First-principles data

When C16H8F4I2N2S (space group C2/c) is calculated with r2SCAN+rVV10, the energy above hull is 368 meV/atom, the cohesive energy is 5.04 eV/atom, the density is 2.32 g/cm³ and the formation energy with spin-orbit coupling is -0.155 eV/atom.
We ran r2SCAN on Na2BeGeO4 (space group P21/c) and found that its electron Frohlich coupling is 2.25, its electron polaron binding is 153 meV, its electron polaron mass is 0.69 m_e and its mean longitudinal polar phonon is 66 meV.
When the (10-17) surface of YScN2 (space group R-3m) (ending in half a plane of Sc over N) is calculated with r2SCAN, the tensile surface stress averaged over directions is 0.7 N/m.
We ran r2SCAN+rVV10 on Mg2Cr2S5 (space group Pmc21) and found that its computed least direct gap is 1.14 eV.